DFT results

r2SCAN meta-GGA predicts that Pt<sub>3</sub>Fe<sub>5</sub> in Cmmm, no. 65 has a unit cell volume of 217.1 Å³ and a number of formula units Z of 2.
r2SCAN+rVV10 predicts that CsSi in P4<sub>2</sub>/nmc, no. 137 has a cell volume of 607.4 Å³, a number of atoms in the cell of 16 and a volume per atom of 37.96 Å³.
SG4 predicts that Cu<sub>2</sub>P in Fm-3m, no. 225 has a volume of the conventional unit cell (Z = 4) of 158.4 Å³ and a volume per atom of 13.20 Å³.
r2SCAN meta-GGA gives In<sub>2</sub>ScGaN<sub>4</sub> in Cm, no. 8 a cell volume V of 185.7 Å³ and a number of formula units Z of 2.
r2SCAN+D3(BJ)+SOC gives MgHgCd<sub>2</sub>S<sub>4</sub> in Pmm2, no. 25 a unit cell volume of 194.8 Å³ and a number of atoms in the cell of 8.
r2SCAN meta-GGA gives Hf2NbAg in P4/mmm a conventional cell volume (4 atoms) of 79.04 Å³.
PET-OMat-S (machine-learned potential) predicts that Ga<sub>2</sub>NAs in Pmn2<sub>1</sub>, no. 31 has a unit cell volume (8 atoms) of 135.1 Å³.
GGA-PBEsol predicts that SnCSi<sub>2</sub>O<sub>8</sub> in Imm2, no. 44 has a volume of the unit cell (Z = 2) of 237.7 Å³.